At the MACE-MPA-0 (machine-learned potential) level, Lu6CoRhNi4 [No. 139] shows a volume of the conventional unit cell (Z = 2) of 435.5 Å³.

At the LDA level, BaZnBiF [No. 129] shows a conventional cell volume (8 atoms) of 185.1 Å³ and a volume per atom of 23.14 Å³.

At the PET-OMat-S (machine-learned potential) level, InWO3 [Pm-3m] shows a unit cell volume of 67.40 Å³, a number of atoms in the cell of 5 and a volume per atom of 13.48 Å³.

According to r2SCAN, NbVNi6 [No. 187] has a volume of the unit cell of 91.78 Å³ and a number of atoms in the cell of 8.

At the PET-OMat-S (machine-learned potential) level, HfTiV2O8 [P2] shows a unit cell volume of 146.6 Å³ and a number of atoms in the cell of 12.

According to r2SCAN, Ho3GaS6 [No. 36] has a volume of the unit cell (Z = 4) of 898.8 Å³.

At the MACE-MPA-0 (machine-learned potential) level, antiperovskite Sr3SnO [Pm-3m] shows a unit cell volume (Z = 1) of 137.4 Å³ and a volume per atom of 27.49 Å³.

At the PET-MAD-S 1.6 (machine-learned potential) level, Ti3MoPt [No. 63] shows a unit cell volume of 316.3 Å³ and a number of atoms in the cell of 20.

At the PBEsol level, Zr2AlC [R3m] shows a cell volume (hexagonal axes) of 203.8 Å³ and a number of atoms in the cell of 12.

According to LDA, Ti2Pd2LiAg [No. 38] has a conventional cell volume of 177.0 Å³ and a number of formula units Z of 2.

At the r2SCAN+rVV10 level, Ba4OI3Cl3 [No. 186] shows a unit cell volume of 744.9 Å³ and a number of formula units Z of 2.

According to SevenNet-l3i5 (machine-learned potential), Ru2NiCu2Al5 [No. 8] has a cell volume (Z = 2) of 288.8 Å³.

According to vdW-DF-cx, La3RuPb [No. 221] has a conventional cell volume of 159.4 Å³ and a number of formula units Z of 1.

At the r2SCAN level, Be2In3Al2Si2N9 [No. 33] shows a unit cell volume (Z = 4) of 776.2 Å³.

According to PBEsol, GaAlAs2 [P-3m1] has a cell volume of 74.06 Å³ and a number of atoms in the cell of 4.

According to MACE-MPA-0 (machine-learned potential), La2CdZnBi2O2 [No. 115] has a volume of the conventional unit cell of 187.1 Å³ and a number of atoms in the cell of 8.

According to r2SCAN+rVV10, TlSbF6 [No. 166] has a cell volume V (hexagonal axes, Z = 3) of 384.5 Å³.

According to EAM (force field), TaAl [No. 166] (remark: doubtful: it relaxed to a cell whose proportions differ from the given one's by over 8%) has a volume of the unit cell (hexagonal axes, Z = 3) of 105.4 Å³.

At the HSE06 level, HfAu [No. 129] shows a unit cell volume (4 atoms) of 77.56 Å³ and a volume per atom of 19.39 Å³.

According to r2SCAN, Mo5Al3 [No. 140] has a cell volume of 488.1 Å³ and a number of formula units Z of 4.

According to PBEsol, B3As2Bi [No. 156] has a cell volume V (6 atoms) of 94.25 Å³ and a volume per atom of 15.71 Å³.

At the PBEsol level, Ag6TeO6 [No. 148] shows a unit cell volume (hexagonal axes) of 549.5 Å³ and a number of atoms in the cell of 39.

At the PBEsol level, rock-salt CaO [Fm-3m] shows a volume of the unit cell of 108.4 Å³ and a number of formula units Z of 4.

At the rev-vdW-DF2 level, LiH2PO2 [No. 12] shows a cell volume V of 308.2 Å³ and a number of atoms in the cell of 24.

According to r2SCAN, HfRuP [No. 129] has a cell volume V of 92.16 Å³ and a number of formula units Z of 2.

At the r2SCAN+rVV10 level, C36H30Cl6Te3 [No. 148] shows a unit cell volume (hexagonal axes, 225 atoms) of 2716 Å³.

According to PBEsol, In2Ga2PSb3 [No. 8] has a conventional cell volume of 466.4 Å³ and a number of formula units Z of 2.

At the r2SCAN level, Ca3Rh4Sn4 [No. 217] shows a unit cell volume (22 atoms) of 508.9 Å³.

At the PBE level, KHf2O3N [Cmcm] shows a unit-cell volume (Z = 4) of 381.1 Å³.

At the PW91 level, rock-salt YSe [Fm-3m] shows a volume of the conventional unit cell (8 atoms) of 191.1 Å³ and a volume per atom of 23.89 Å³.

According to optPBE-vdW, Zr2Rh2GaAl [No. 187] has a cell volume of 101.5 Å³ and a number of formula units Z of 1.

At the r2SCAN level, PbMnVO5 [No. 55] shows a unit cell volume of 398.1 Å³ and a number of atoms in the cell of 32.